Calculations on Bi2PoTe2 (R-3m) with r²SCAN+rVV10 yield a conventional cell volume (hexagonal axes, 30 atoms) of 1068 Å³. Calculations on Al$_{5}$Sb$_{2}$As$_{3}$ (Cm) with r2SCAN meta-GGA yield a conventional cell volume of 506.9 Å³, a number of formula units Z of 2 and a volume per atom of 25.34 Å³. With r2SCAN meta-GGA, we obtain for CrIrSi$_{2}$ (P2$_{1}$) a conventional cell volume (Z = 2) of 102.1 Å³ and a volume per atom of 12.76 Å³. Calculations on Hf$_{4}$CN$_{3}$ (I4/mmm) with r2SCAN meta-GGA yield a conventional cell volume of 189.1 Å³ and a number of atoms in the cell of 16. With DFT (PBEsol), we obtain for strontium aluminum tantalate (R$\bar{3}$) a conventional cell volume (hexagonal axes) of 352.9 Å³, a number of formula units Z of 3 and a volume per atom of 11.76 Å³. With DFT (PBEsol), we obtain for NiAu$_{4}$Cd (P4/mmm) a conventional cell volume of 97.31 Å³ and a number of atoms in the cell of 6. Calculations on ThFeGe (I4$_{1}$md) with r2SCAN meta-GGA yield a conventional cell volume of 253.4 Å³ and a number of atoms in the cell of 12. With r2SCAN meta-GGA, we obtain for dicopper tin trisulfide (Imm2) a conventional cell volume (12 atoms) of 239.9 Å³. Calculations on C54 TiSi2 (Fddd) with BLYP yield a conventional cell volume (Z = 8) of 359.5 Å³. Calculations on YPd$_{3}$Al$_{2}$ (Imma) with r²SCAN+rVV10 yield a conventional cell volume (24 atoms) of 414.0 Å³. Calculations on CsIr$_{2}$AsP (I4mm) with DFT (PBE) yield a conventional cell volume (Z = 2) of 237.9 Å³ and a volume per atom of 23.79 Å³. Calculations on Nb$_{2}$Mn (I4/mmm) with mBEEF yield a conventional cell volume of 91.89 Å³, a number of formula units Z of 2 and a volume per atom of 15.32 Å³. Calculations on LaZrZn$_{2}$Sb$_{2}$ (P$\bar{3}$m1) with DFT (PBEsol) yield a conventional cell volume (6 atoms) of 134.5 Å³ and a volume per atom of 22.41 Å³. Calculations on LiPtAl$_{2}$ (Fm$\bar{3}$m) with r²SCAN+rVV10 yield a conventional cell volume of 219.9 Å³ and a number of atoms in the cell of 16. With r2SCAN meta-GGA, we obtain for In$_{3}$As$_{2}$Sb (Cm) a conventional cell volume of 735.9 Å³, a number of formula units Z of 4 and a volume per atom of 30.66 Å³. Calculations on CdRh$_{2}$O$_{4}$ (Fd$\bar{3}$m) with r2SCAN meta-GGA yield a conventional cell volume (56 atoms) of 680.4 Å³ and a volume per atom of 12.15 Å³.